Simulation summary

Formula & Space group & Case & Theory & Remark & Result \\
\hline
CuMn2F9 & P-3m1 & - & r2SCAN+U & has imaginary modes; may be too low, without LO-TO splitting & max. phonon frequency 593 cm⁻¹ \\
AgTiF5 & Immm & - & r2SCAN + SOC & - & intrinsic S at 900 K -68 μV/K \\
SrPt3Au2 & P6/mmm & - & DFT (r2SCAN) & - & elastic stiffness C11 219 GPa; elastic stiffness C12 102 GPa; elastic stiffness C13 101 GPa; elastic stiffness C33 288 GPa; elastic stiffness C44 49.0 GPa \\
CaNi3Cu2 & P6/mmm & - & DFT (r2SCAN) & - & mean atomic volume 14 Å3/atom \\
Ca3SiO4Cl2 & P2_1/c & - & DFT (r2SCAN) & - & frequency of the most intense IR-active phonon 968 cm⁻¹; intensity of the strongest IR band 753 km/mol; infrared intensity sum 5138 km/mol; highest polar LO phonon frequency 1012 cm⁻¹ \\
Sc8Cu2Zn & C2/m & - & DFT (r2SCAN) & - & number of interstitial electrons per formula unit 0.41 \\
2H-MoS2 & P63/mmc & electrons & HSE06 + SOC & - & absolute Seebeck coefficient S(T = 300 K) at doping level N = 1e+18 cm⁻³ -633 μV/K; absolute Seebeck coefficient S(T = 300 K) at doping level N = 1e+19 cm⁻³ -435 μV/K; absolute Seebeck coefficient S(T = 300 K) at doping level N = 1e+20 cm⁻³ -241 μV/K; absolute Seebeck coefficient S(T = 300 K) at doping level N = 1e+21 cm⁻³ -81 μV/K \\
MnPtGeO6 & P-31c & - & r2SCAN+U & - & n(Mn 3d) per atom summed over filled states 4.8; centre of gravity of the occupied Mn 3d states with respect to the top of the valence band -4.81 eV; n(Pt 5d) per atom summed over filled states 7.5; centre of gravity of the occupied Pt 5d states with respect to the top of the valence band -4.25 eV; n(Ge 4s) per atom summed over filled states 0.6; centre of gravity of the occupied Ge 4s states with respect to the top of the valence band -8.39 eV \\
Nb2PTe2 & R-3m & - & r2SCAN+rVV10 & - & average partial charge on niobium by Bader partitioning 1.31 e; average partial charge on phosphorus by Bader partitioning -1.55 e; average partial charge on tellurium by Bader partitioning -0.53 e \\
SrCaAu2Al2 & P-3m1 & - & DFT (PBEsol) & - & lowest optical phonon frequency at Γ (imaginary shown as negative) 60.65 cm⁻¹ \\
Pt5InP (100) & P4/mmm & outermost layer half a layer of Pt2In, subsurface Pt3P & DFT (r2SCAN) & - & half the trace of the surface stress tensor (tensile positive) 1.4 N/m \\
Sc2PC & R-3m & keeping the Sc2PO lattice & DFT (r2SCAN) & - & room-temperature resistivity 14 μΩ·cm \\